Ru3Rh5 (Pmm2) | BEEF-vdW (remark: doubtful: it includes the strain energy of another functional's geometry) | ΔHf 0.02 eV atom⁻¹
VCs₂TeSe₂ (C2/m, monoclinic) | r2SCAN+rVV10 | ΔHf -1.17 eV atom⁻¹
Cs3Nd2TbTe6 (C2/m) | r2SCAN+rVV10 | ΔHf -1.68 eV atom⁻¹
Ga₀.₆₃₃Mn₀.₃₆₇Sb (F-43m, cubic), random-alloy phase | r2SCAN+rVV10 | ΔHf -0.06 eV atom⁻¹
HfNi12Zn2Ga (P4/mmm) | r²SCAN | ΔHf -0.24 eV atom⁻¹
Au-Zn-Al compound Au₄Zn₂Al (I4/mmm, tetragonal) | revTPSS (remark: doubtful: it includes the strain energy of another functional's geometry) | ΔHf -0.19 eV atom⁻¹
calcium platinum aluminum germanide (CaPt₂AlGe) (P4/nmm, tetragonal) | r2SCAN+SOC | ΔHf -0.97 eV atom⁻¹
NiMgC₂O₆ (R-3, rhombohedral) | LAK (remark: doubtful: it includes the strain energy of another functional's geometry) | ΔHf -1.95 eV atom⁻¹
Nb-Mn-Ga compound NbMnGa (P6₃/mmc, hexagonal) | r²SCAN (remark: doubtful) | ΔHf -0.31 eV atom⁻¹
ordered Ta₀.₂₅Nb₀.₇₅Ru (P4/mmm, tetragonal) | PBEsol | ΔHf -0.22 eV atom⁻¹
ScCu2Al (Fm-3m) | r²SCAN | ΔHf -0.43 eV atom⁻¹
Ti-Ru-Al compound Ti₃Ru₄Al (Pmmm, orthorhombic) | MACE-MPA-0 (machine-learned potential) | ΔHf -0.79 eV atom⁻¹
ordered WTe₁.₇₅Se₀.₂₅ (P6₃mc, hexagonal) | r2SCAN+rVV10 | ΔHf -0.14 eV atom⁻¹
monoclinic K₂TeBr₆ (P2₁/c, monoclinic) | r2SCAN+rVV10 | ΔHf -1.16 eV atom⁻¹
TaVSb4 (Cm) | r²SCAN | ΔHf -0.13 eV atom⁻¹
UOsB4 (Cmmm) | r²SCAN | ΔHf -0.53 eV atom⁻¹